DFT results

gallium vanadate (F-43m, cubic) / HSE06 / formation energy from the elements: -2.2 eV/atom
La4IrIn (C2/c, monoclinic) / r2SCAN / formation energy from the elements: -0.5 eV/atom
LaGaO3 (P4/mbm) / r2SCAN / formation energy from the elements: -2.9 eV/atom
C6H8Cl3NO (P21/c, monoclinic) / r²SCAN+rVV10 / formation energy from the elements: -0.4 eV/atom